formula & symmetry & system & functional & result \\
\hline
KPuCl6 & C2/m & - & r2SCAN+rVV10 shifted to the HSE06 gap & n (λ = 589 nm, E nearly ⊥ bc) 1.93; n(589 nm) at 9° from c 2.24; nb(589 nm) 2.36 \\
tetragonal Rb2SeCl4IBr & I4mm & -1.2% isotropic strain within the (110) plane & DFT-r2SCAN & out-of-plane strain normal to (110) 0.998 % \\